First-principles data

[DFT (r2SCAN)] V3Zn (Cmmm): wavelength (dip in reflectance) = 430 nm, reflectance (dip in reflectance) = 51 %
[r2SCAN+rVV10] AgMg2GeTe4 (I-42m): wavelength (dip in reflectance) = 520 nm, reflectance (dip in reflectance) = 21 %
[DFT (r2SCAN)] LaAuGe (P-6m2): wavelength (dip in reflectance) = 630 nm, reflectance (dip in reflectance) = 38 %
[DFT (r2SCAN)] Mg4PdSn2 (Cmmm): wavelength (dip in reflectance) = 700 nm, reflectance (dip in reflectance) = 53 %
[r2SCAN+rVV10] KTcP (P4/nmm): wavelength (dip in reflectance) = 540 nm, reflectance (dip in reflectance) = 24 %
[DFT (r2SCAN)] Y3RhPt2Zn2In (Amm2): wavelength (dip in reflectance) = 530 nm, reflectance (dip in reflectance) = 41 %
[DFT (r2SCAN)] Ca2Pd4SbAs3 (P-4m2): wavelength (dip in reflectance) = 450 nm, reflectance (dip in reflectance) = 25 %
[DFT (r2SCAN)] Ti3CuAl2N (Fd-3m): wavelength (dip in reflectance) = 410 nm, reflectance (dip in reflectance) = 43 %
[DFT (r2SCAN)] Ti6BBi2 (P-62m): wavelength (dip in reflectance) = 520 nm, reflectance (dip in reflectance) = 42 %
[DFT (r2SCAN)] Ca2Cu6Ge5 (I4/mmm): wavelength (dip in reflectance) = 510 nm, reflectance (dip in reflectance) = 29 %
[DFT (r2SCAN)] Zr4C2BiAs (P-6m2): wavelength (dip in reflectance) = 440 nm, reflectance (dip in reflectance) = 37 %
[r2SCAN+rVV10] Ca3MgNi2 (C2/m): wavelength (dip in reflectance) = 410 nm, reflectance (dip in reflectance) = 47 %